Calculated properties

At the r²SCAN+D3(BJ) level, GaS (gallium monosulfide) (space group R3̄m, rhombohedral) (-1% [112̄0] uniaxial strain) shows a strain energy of 0.813 meV per atom and a uniaxial normal stress (compression negative) of -1.132 GPa.